Calculated properties

## Hf3SnO8 (P2), Al on Sn's site, in the growth that favours it most
r²SCAN with HSE06 band edges results
E_f(q = 0, EF = E_VBM): 2.00 eV
E_f(q = -1, EF = E_VBM): 3.45 eV